Computed values

We ran r2SCAN+rVV10 on RuThSe3 [Pnma] and found that its total magnetic moment is 0.00 μB/formula unit.
When GaPtGd [Pnma] is calculated with DFT (r2SCAN), the total magnetic moment is 0.00 μB/formula unit.